compound	case	theory	Franck–Condon shift for hole capture at charge 0 [eV]	mean energy of the phonons coupled to hole capture by a centre of charge 0 [meV]	lower limit of the Huang-Rhys parameter for hole capture at q = 0	classical hole capture barrier (q = 0) [eV]
diamond cubic silicon	P interstitial	r²SCAN with HSE06 band edges	0.59	16	36.3	0.00